1. H4 Mg2 Pd1 (#139): SCAN density of electronic states g(E) within roughly 0.4 eV on either side of the Fermi level 0.096 states/eV per atom
2. F6 Na4 Sr1 (#167): HSE calculated VBM–CBM gap 6.86 eV